Computed values

Task: estimate the r²SCAN result for Ga2Al2As2O9 (Pbam, #55) (temperature: 300 K).
Answer: size of cubic forces relative to harmonic forces in per cent for classical thermal motion 13

Task: estimate the rMS-RPBEl result for Cu2Al2STe3 (C2, #5).
Answer: electron band mass 0.20 m_0

Task: estimate the r²SCAN+rVV10 result for Ag (001) in contact with TiSi2 (111) (C54 type).
Answer: interface separation energy 1.82 J m⁻², adhesion energy W_ad (capped at twice the metal's surface energy) 1.82 J m⁻², wetting angle 66 deg and interlayer distance at the interface 1.77 Å

Task: estimate the r²SCAN result for ScPtZnIn (F-43m).
Answer: Im ε_inter at ħω = 3 eV 10 and Im ε_inter at ħω = 5 eV 8.7